Ba3TeO4Br2 (space group Amm2)
functional: r2SCAN+rVV10
electron effective mass m_n* (density of states): 1.8 m₀
conduction-band effective DOS at room temperature: 6.3e+19 per cm³
energy separation between the two lowest conduction bands: 0.80 eV
m_h: 3.4 m₀
hole DOS effective mass: 4.7 m₀
valence band effective density of states N_v at room temperature: 2.5e+20 per cm³

FeBrCl (space group P63mc, no. 186)
functional: r2SCAN+rVV10
ΔH_f: -0.9 eV/atom

calcium carbonate (space group P321, no. 150)
functional: HSE06
high-frequency dielectric constant ε_∞: 2.53
index of refraction: 1.59
birefringence δ: 0.159
sub-bandgap reflectance: 0.052
clamped-ion polarisability: 4.97 Å³ per formula unit
observed: CaCO3 (calcite): refractive index 1.658 (at 589 nm, one index of a birefringent crystal); CaCO3 (calcite, R-3c): electronic permittivity 2.683 (in the basal plane, extrapolated from visible refractive index, refractive index dispersion), size of the birefringence 0.172 (optically negative)

ScAsSe (space group I4/mmm)
functional: r²SCAN
Voigt–Reuss–Hill shear modulus: 51.44 GPa
modulus of elasticity (Hill average): 129.5 GPa
elastic modulus C11: 169.7 GPa
elastic modulus C12: 76.93 GPa
elastic modulus C13: 42.20 GPa
elastic modulus C33: 151.6 GPa

Na2PtCl6 (space group P21/c)
functional: r²SCAN
energy above the ground-state hull: 0.0 meV atom⁻¹
cohesive energy: 3.06 eV/atom
volumetric mass density: 3.57 g/cm3
formation energy per atom including spin-orbit coupling: -1.334 eV/atom
observed: Na2PtCl6 (phase not stated): formation enthalpy -273.6 kcal/mol (298 K)

Pd2P (space group Fm-3m, no. 225), (1 1 1) surface plane, film thickness 19.6 Å
functional: HSE06
electronic DOS in a window of about ±0.2 eV centered on the Fermi energy: 0.490 states/eV per atom

LuCuSi (space group P63mc), +3% biaxial strain in the (0001) plane, other dimensions held
functional: HSE06
minimum optical phonon frequency ω_min at the Γ point (imaginary modes negative): 90.94 cm^-1

Mg2Ir2Zn3 (space group C2/m, no. 12)
functional: r²SCAN
resistivity–mean free path product along the worst axis: 21.9 ×10⁻¹⁶ Ω m²